First-principles data

Crystal, Symmetry, Theory, Result
Zr5Ga2Bi2, Cmce, r2SCAN meta-GGA, unit cell volume 806.8 Å³; number of atoms in the cell 36
LaHf3As4, "P-6m2, No. 187", r2SCAN+rVV10, unit cell volume 693.4 Å³; number of atoms in the cell 32
CuGa2AsTe2, "I-4m2, No. 119", PET-MAD-S 1.6 (machine-learned potential), unit cell volume 310.5 Å³; number of formula units Z 2
Y2CuIn, Fm-3m, r2SCAN meta-GGA, unit cell volume 385.9 Å³; number of atoms in the cell 16; volume per atom 24.12 Å³
gallium(III) bromide, "P21/c, No. 14", HSE06 hybrid DFT, unit cell volume 685.4 Å³; number of formula units Z 4
CdHg4SSe4, "I-4m2, No. 119", HISS, unit cell volume (20 atoms) 561.0 Å³
SrSn3Se4, "Pm-3m, No. 221", r2SCAN+rVV10, unit cell volume 222.1 Å³; number of atoms in the cell 8
CdAlInO4, "Imma, No. 74", DFT-LDA, unit cell volume (Z = 4) 331.7 Å³
SiGe, "P63mc, No. 186", TM, unit cell volume 167.2 Å³; number of formula units Z 4
Hg2Ga3AlIn2, "Immm, No. 71", DFT (PBEsol), unit cell volume (16 atoms) 337.4 Å³
ZrHfTi2N4, C2/m, DFT (PBE), unit cell volume 172.0 Å³; number of formula units Z 2
KNa2BN2, I4/mmm, DFT-LDA, unit cell volume (12 atoms) 172.9 Å³; volume per atom 14.41 Å³
Bi4Se3, R-3m, r2SCAN+D4, "unit cell volume (hexagonal axes, Z = 6) 1307 Å³"
HfZrAu3In3, "Fmm2, No. 42", PET-MAD-S 1.6 (machine-learned potential), unit cell volume (64 atoms) 1267 Å³
Zr3Ti3RuZn2, "P-62m, No. 189", r2SCAN meta-GGA, unit cell volume 164.6 Å³; number of formula units Z 1
Co2Pd, "P-3m1, No. 164", r2SCAN meta-GGA, unit cell volume (Z = 1) 36.96 Å³